r²SCAN with HSE06 band edges gives Al on Zr's site in Y4Zr3O12 (P-1) (site 1a at 0 0 0) (remark: further charges may be stable) an emission FWHM at 300 K for electron capture in charge state 0 of 0.72 eV. DFT (r2SCAN) predicts that the (20-1) surface of monoclinic BaBiO3 (C2/m) (ending in half a plane of Bi over 2 O, from the bulk band edges) has a surface electron affinity (EA) of 3.11 eV. r²SCAN with HSE06's shift predicts that amorphous Ta63La21Hf16 oxide (remark: a learned potential made the glass) has a calculated band gap energy by the Tauc method of 4.900 eV and a n at 633 nm of 2.078. BLYP predicts that the Hf2MgS4 (110) surface (C2/m) (10.2 Å thin film) (remark: doubtful: it includes the strain energy of another functional's geometry) has an E_surf of 0.50 J m⁻². DFT (r2SCAN) predicts that Al3CuPd (P3m1) has a V_zz(Pd) of 0.82 ×10²¹ V/m², an EFG asymmetry (Pd) of 0.00, a Pd quadrupolar coupling constant C_Q (absolute value) of 13.1 MHz, a maximum palladium nuclear quadrupole resonance (NQR) frequency of 3.94 MHz, a V_zz(Cu) of -0.42 ×10²¹ V/m² and an EFG asymmetry (Cu) of 0.00. HISS predicts that CaIn9Y2 (P4/mmm) has a mean density of states in a window of roughly ±0.4 eV centred on E_F of 0.383 states/eV per atom. DFT (r2SCAN) gives Cr2HfS6Sc (R3) a mass per unit volume of 4.42 g/cc. DFT (r2SCAN) predicts that a random solid solution of Mg0.25Cu0.75WO4 (P2/c) (remark: The cell didn't keep the structure that is given, since it was strained by 6%, so its values are those of a distorted form) has a mean Mg–O bond distance in the given structure of 2.11 Å and a mean Cu–O bond distance in the given structure of 2.10 Å. r²SCAN+rVV10 predicts that Fm-3m Li2O(111) on R-3c Al2O3(0001) has an interfacial work of separation of 1.94 J m⁻², a shortest interatomic distance across the interface of 1.80 Å and a potential step due to the interface dipole of -1.76 eV. DFT (r2SCAN) predicts that FeSiY (P4/nmm) has a ΔH_f of -0.55 eV per atom. r²SCAN with spin–orbit coupling gives MgTiN2 (Pnma) (remark: The undoped crystal's own electrons and holes change the coefficient by 10 μV/K or more up to 10¹⁸ per cm³ at 900 K, and the second set's often at heavier doping and lower temperature too. Those values hang on the gap, and on giving electrons and holes the same relaxation time. r2SCAN usually makes a gap too narrow. HSE06 gives these bands a gap of 1.65 eV) an undoped Seebeck coefficient at 600 K in the density-of-states scattering model of 614 μV K⁻¹ and an undoped Seebeck coefficient at 900 K in the density-of-states scattering model of 430 μV K⁻¹. DFT (r2SCAN) predicts that LuO8RbS2 (P2/c) (at 600 kelvin) has a frequency at which the normalised accumulated lattice thermal conductivity for 100 nm crystallites reaches 50% of 49 cm⁻¹. DFT-PBEsol gives AgPdSc (I4mm) a product of resistivity and electron mean free path, averaged over directions of 11.72 10⁻¹⁶ Ω m², a ρλ figure of merit for basal-plane transport of 12.38 10⁻¹⁶ Ω m², a (ρλ)_c of 10.59 10⁻¹⁶ Ω m² and a ν (Hill average) of 0.360. hybrid DFT (HSE06) gives the complex formed by Sr substituting for Zr and Mg substituting for Zr in baddeleyite (O2Zr) an E_b (E_F at midgap, > 0 is attractive) of -0.52 eV and an E_b (E_F at the CBM, > 0 is attractive) of -0.52 eV. r²SCAN+rVV10 gives nickel monosilicide (001) [Pnma] on bismuth germanate (100) [I-43d] (remark: this method failed a lab check: work of separation) an interfacial work of separation of 1.74 J m⁻². r²SCAN+rVV10 predicts that KLiNbBr6 (C2/c) has a Weiss temperature θ_W of 5.7 K. DFT (r2SCAN) gives Sr3Pd2Zn9 (Immm) an interband part of Im ε(ω) at a photon energy of 3 eV of 7.4 and an interband part of Im ε(ω) at a photon energy of 5 eV of 4.2. r²SCAN+rVV10 gives KSnSb (P63mc) an in-plane (ab) electron effective mass of 0.22 m_e and a m_e*[001] of 0.50 m_e. DFT (r2SCAN) gives ClH2K3 (P-3m1) a bulk modulus of 15 GPa. DFT (r2SCAN) predicts that Ca3GaPt3 (Cmcm) has a mean Ca Bader volume of 14.1 Å³, a mean Pt Bader volume of 30.7 Å³ and a mean Ga Bader volume of 19.0 Å³. r²SCAN+U shifted to the HSE06 gap predicts that CoErO3 (Pnma) has a RI (long-wavelength limit) of 2.33, an electronic dielectric constant of 5.44, a n(589 nm) of 2.45, a double refraction at long wavelengths of 0.050, a birefringence at a wavelength of 589 nm of 0.062 and a reciprocal dispersive power of 13. r²SCAN+rVV10 gives CrCsP2S3Se4 (C2) an energy above hull (E_hull) of 0.0 meV per atom, an E_coh per atom of 3.51 eV per atom and a mass per unit volume of 3.74 g/cc. DFT (r2SCAN) gives Ba2Sc2O5 (Ima2) a mean onsite force constant of the barium atoms of 120 N/m, a mean onsite force constant of the scandium atoms of 276 N/m and a mean onsite force constant of the oxygen atoms of 142 N/m. DFT (r2SCAN) gives Sc2Pt4AlSi3 (P-4m2) a plasma frequency of 3.99 eV, a square root of the mean-square Fermi velocity of 4.55 ×10⁵ m/s, a λ × ρ_0 of 15.1 ×10⁻¹⁶ Ω m², a minimum plasma frequency of 3.94 eV, a maximum plasma energy ħω_p of 4.10 eV and a resistivity scaling figure of merit ρλ for the best axis of 14.8 ×10⁻¹⁶ Ω m².